DFT results

Crystal, Space group, Theory, Result, lab value
B1 plutonium antimonide (PuSb), -, r2SCAN+rVV10, energy above the convex hull 0.0 meV atom⁻¹; cohesive energy (E_coh) 4.21 eV per atom; DOS at E_F 0.28 per eV per atom; bare electronic specific heat coefficient γ 1.34 mJ/(mol K²); density ρ 9.61 g/cm^3; spin-orbit-corrected formation energy per atom -0.912 eV per atom, "density 9.86 g/cm³ (fcc), formation enthalpy -150 kJ/mol (298 K)"
NbPdZn2, P4/mmm, r²SCAN, energy above the convex hull 84 meV atom⁻¹; cohesive energy (E_coh) 3.68 eV per atom; DOS at E_F 0.39 per eV per atom; bare electronic specific heat coefficient γ 3.68 mJ/(mol K²); density ρ 9.18 g/cm^3, -
tetragonal IrRh₂Co₅, I4/mmm, PBEsol+DMFT, γ 100.40 mJ/(mol K²), -
FeRh2Ir2, Immm, r²SCAN, energy above the convex hull 55 meV atom⁻¹; cohesive energy (E_coh) 6.01 eV per atom; DOS at E_F 0.97 per eV per atom; bare electronic specific heat coefficient γ 11.45 mJ/(mol K²); density ρ 15.74 g/cm^3; spin-orbit-corrected formation energy per atom -0.063 eV per atom, -